{"formula": "CuS", "sg": "F-43m", "xc": "r2SCAN meta-GGA", "density [g/cm^3]": 4.61, "ΔE vs. competing phases [meV/atom]": 15, "atomization energy per atom [eV/atom]": 3.69, "N(EF) [per eV per atom]": 0.83, "measured": "CuS (P63/mmc): cohesive energy 668 kJ/mol (heats of formation); CuS (covellite, P63/mmc): density 4.7 g/cm³"}
{"formula": "CsCuFeF6", "sg": "C2/c", "xc": "r2SCAN+U", "density [g/cm^3]": 4.32, "ΔE vs. competing phases [meV/atom]": -12}